According to r2SCAN+rVV10, Tl3TcBr7 (Cm, #8) has a calculated VBM–CBM gap of 1.41 eV.
According to DFT-HSE06, CsPbBr3 (R-3c, #167) (+3% (0001) biaxial strain, out-of-plane dimension fixed) has a calculated VBM–CBM gap of 2.72 eV.
According to DFT-r2SCAN, Hf2C (P-3m1) has a calculated VBM–CBM gap of 0.00 eV.
According to r2SCAN+rVV10, LaGaTe2 (R-3m, #166) has a calculated VBM–CBM gap of 0.58 eV.
According to LAK, BaLa2Nb2O9 (I4/mmm, #139) has a calculated VBM–CBM gap of 2.13 eV.
At the MS0 level, a (101)-oriented Zr4NiCu surface (P4/mcc, #124) (8.0 Å thin film) shows a calculated VBM–CBM gap of 0.00 eV.
At the DFT-r2SCAN level, ScAl3 (R-3m, #166) (keeping the YAl3 lattice) shows a calculated VBM–CBM gap of 0.00 eV.
At the DFT-r2SCAN level, TlNpGeO5 (C2/c, #15) shows a calculated VBM–CBM gap of 1.12 eV.